Computed values

lime (CaO)
functional: HSE06+D3
ε_s: 12.7
expt.: static permittivity 12 (NaCl type)

IrSrTeO6 (space group P312)
functional: r²SCAN and HSE06
ε_s: 9.4

InKSe2 (space group P-3m1)
functional: r²SCAN+D3(BJ)
ε_s: 13.0

Y4GaN5 (space group Imm2)
functional: r2SCAN
ε_s: 12.5